At the r²SCAN level, amorphous Ni55N31Si14 (remark: a learned potential made the glass) shows a density of 6.422 g/cm³, a mean coordination of 8.680, a mean bond length of 2.327 Å and a formation energy of -0.080 eV/atom. According to r²SCAN, Fe₅CaSr₄O₁₅ in #83 has a density of 5.46 g/cm³, an energy above competing phases of 7 meV/atom, a cohesive energy of 5.28 eV/atom and a states at Fermi level of 0.17 per eV per atom.